crystal & space group & theory & result \\
\hline
NiHfTe & Cmcm & r²SCAN+rVV10 & Hf quadrupolar coupling magnitude 1047 MHz; max. NQR freq. (Hf) 205 MHz; principal EFG component V$_{zz}$ at the Te site 16.1 ×10²¹ V/m²; EFG asymmetry parameter η at the Te site 0.66 \\
PdIr$_2$RuLa$_6$ & R3 & DFT (r2SCAN) & Pd quadrupolar coupling magnitude 111 MHz; max. NQR freq. (Pd) 33.4 MHz \\
Sc2Mg2Ag2AuTl & P-4m2 & DFT (r2SCAN) & Mg quadrupolar coupling magnitude 1.51 MHz; max. NQR freq. (Mg) 0.453 MHz; EFG asymmetry parameter η at the Tl site 0.00 \\
C11H12ClN & P21 & r²SCAN+rVV10 & Cl quadrupolar coupling magnitude 7.95 MHz; max. NQR freq. (Cl) 3.99 MHz \\
InMnNaF$_6$ & P4$_2$nm & r²SCAN+U & Mn quadrupolar coupling magnitude 16.7 MHz; max. NQR freq. (Mn) 4.97 MHz; principal EFG component V$_{zz}$ at the In site 4.37 ×10²¹ V/m²; EFG asymmetry parameter η at the In site 0.78; In quadrupolar coupling magnitude 81.6 MHz; max. NQR freq. (In) 12.9 MHz \\
VCuTl$_2$Cl$_6$ & P$\bar{3}$m1 & r²SCAN+U+rVV10 & Cl quadrupolar coupling magnitude 13.3 MHz; max. NQR freq. (Cl) 7.39 MHz \\
Ga$_2$Mn$_6$CN & Fm$\bar{3}$m & DFT (r2SCAN) & Ga quadrupolar coupling magnitude 8.11 MHz; max. NQR freq. (Ga) 4.06 MHz; principal EFG component V$_{zz}$ at the C site 0.17 ×10²¹ V/m²; EFG asymmetry parameter η at the C site 0.00; principal EFG component V$_{zz}$ at the N site -0.21 ×10²¹ V/m²; EFG asymmetry parameter η at the N site 0.00 \\
PdCaSr & P2$_1$/c & DFT (r2SCAN) & Ca quadrupolar coupling magnitude 2.50 MHz; max. NQR freq. (Ca) 0.527 MHz; principal EFG component V$_{zz}$ at the Pd site 6.76 ×10²¹ V/m²; EFG asymmetry parameter η at the Pd site 0.63; Pd quadrupolar coupling magnitude 108 MHz; max. NQR freq. (Pd) 30.4 MHz \\
Sc4MgPdAl2 & R-3m & DFT (r2SCAN) & Pd quadrupolar coupling magnitude 78.5 MHz; max. NQR freq. (Pd) 23.5 MHz; principal EFG component V$_{zz}$ at the Al site 0.13 ×10²¹ V/m²; EFG asymmetry parameter η at the Al site 0.00; Al quadrupolar coupling magnitude 0.448 MHz; max. NQR freq. (Al) 0.134 MHz \\
NiHf$_2$ & I4/mcm & DFT (r2SCAN) & Ni quadrupolar coupling magnitude 4.54 MHz; max. NQR freq. (Ni) 2.27 MHz \\
RuNiCaP$_2$ & I$\bar{4}$m2 & DFT (r2SCAN) & Ni quadrupolar coupling magnitude 5.89 MHz; max. NQR freq. (Ni) 2.95 MHz; principal EFG component V$_{zz}$ at the Ru site -2.28 ×10²¹ V/m²; EFG asymmetry parameter η at the Ru site 0.00; Ru quadrupolar coupling magnitude 25.3 MHz; max. NQR freq. (Ru) 7.59 MHz \\
Ta$_2$TiSe$_6$ & C2/m & r²SCAN+rVV10 & Ta quadrupolar coupling magnitude 1253 MHz; max. NQR freq. (Ta) 268 MHz \\
KCuCrSe3 & P21/m & DFT (r2SCAN) & Cu quadrupolar coupling magnitude 19.4 MHz; max. NQR freq. (Cu) 10.6 MHz; principal EFG component V$_{zz}$ at the Cr site 1.24 ×10²¹ V/m²; EFG asymmetry parameter η at the Cr site 0.23; Cr quadrupolar coupling magnitude 4.49 MHz; max. NQR freq. (Cr) 2.26 MHz \\
ZrGeTeSe3 & Cmc21 & r²SCAN+rVV10 & Ge quadrupolar coupling magnitude 60.2 MHz; max. NQR freq. (Ge) 10.0 MHz; principal EFG component V$_{zz}$ at the Te site 64.0 ×10²¹ V/m²; EFG asymmetry parameter η at the Te site 0.02 \\
CuRhNiSr & R3m & DFT (r2SCAN) & Cu quadrupolar coupling magnitude 29.7 MHz; max. NQR freq. (Cu) 14.8 MHz \\
barium magnesium fluoride & Cmcm & DFT (r2SCAN) & Mg quadrupolar coupling magnitude 8.16 MHz; max. NQR freq. (Mg) 2.41 MHz \\
Ir$_2$BiO$_6$ & P$\bar{3}$1m & DFT (r2SCAN) & O quadrupolar coupling magnitude 5.07 MHz; max. NQR freq. (O) 1.51 MHz \\
SnCaSr & P4/nmm & DFT (r2SCAN) & Ca quadrupolar coupling magnitude 0.056 MHz; max. NQR freq. (Ca) 0.012 MHz; principal EFG component V$_{zz}$ at the Sn site 2.57 ×10²¹ V/m²; EFG asymmetry parameter η at the Sn site 0.00 \\
NpKRb$_2$O$_5$ & Immm & DFT (r2SCAN) & K quadrupolar coupling magnitude 4.01 MHz; max. NQR freq. (K) 2.00 MHz; principal EFG component V$_{zz}$ at the Np site -48.2 ×10²¹ V/m²; EFG asymmetry parameter η at the Np site 0.08 \\
NbSrCsO$_4$ & P2$_1$/m & DFT (r2SCAN) & Sr quadrupolar coupling magnitude 18.1 MHz; max. NQR freq. (Sr) 2.81 MHz; principal EFG component V$_{zz}$ at the Nb site -10.2 ×10²¹ V/m²; EFG asymmetry parameter η at the Nb site 0.10; Nb quadrupolar coupling magnitude 78.9 MHz; max. NQR freq. (Nb) 13.1 MHz \\
Mo$_2$La$_2$Si$_2$C & C2/m & DFT (r2SCAN) & Mo quadrupolar coupling magnitude 4.28 MHz; max. NQR freq. (Mo) 1.16 MHz; principal EFG component V$_{zz}$ at the Si site 3.39 ×10²¹ V/m²; EFG asymmetry parameter η at the Si site 0.10; principal EFG component V$_{zz}$ at the C site -2.96 ×10²¹ V/m²; EFG asymmetry parameter η at the C site 0.55 \\
C$_{10}$H$_{24}$N$_2$O$_4$ & C2/m & r²SCAN+rVV10 & N quadrupolar coupling magnitude 1.20 MHz; max. NQR freq. (N) 0.915 MHz \\
Cu$_2$BaGe & Pmmn & DFT (r2SCAN) & Cu quadrupolar coupling magnitude 42.7 MHz; max. NQR freq. (Cu) 21.4 MHz; principal EFG component V$_{zz}$ at the Ge site 1.94 ×10²¹ V/m²; EFG asymmetry parameter η at the Ge site 0.16; Ge quadrupolar coupling magnitude 9.20 MHz; max. NQR freq. (Ge) 1.53 MHz \\
RhLaCa$_2$ & Pnma & DFT (r2SCAN) & La quadrupolar coupling magnitude 50.9 MHz; max. NQR freq. (La) 10.9 MHz; principal EFG component V$_{zz}$ at the Rh site -11.7 ×10²¹ V/m²; EFG asymmetry parameter η at the Rh site 0.78 \\